DFT results

[WC] LuLiO2 (space group P63/mmc): volume of the conventional unit cell (8 atoms) = 113.9 Å³
[PBE] K2NiF4-type Ba2PbO4: cell volume (Z = 2) = 256.4 Å³
[r²SCAN+rVV10] Rb2MgSb4O12 (space group P-31m): unit cell volume (Z = 1) = 321.1 Å³
[PET-OMAD-S (machine-learned potential)] Li3Ca (space group Pm-3m): conventional cell volume (4 atoms) = 104.7 Å³
[r2SCAN] Zr3Nb5Si8 (space group Pm): unit cell volume = 258.2 Å³, number of formula units Z = 1
[SevenNet-0 (machine-learned potential)] GaAl3PAs3 (space group Cm): cell volume = 365.4 Å³, number of formula units Z = 2
[PET-OMat-S (machine-learned potential)] ScNbSi2 (space group Pmn21): unit cell volume (8 atoms) = 133.1 Å³
[r²SCAN+rVV10] CoPt (space group Pmma) (remark: not the ground state): conventional cell volume = 53.10 Å³, number of formula units Z = 2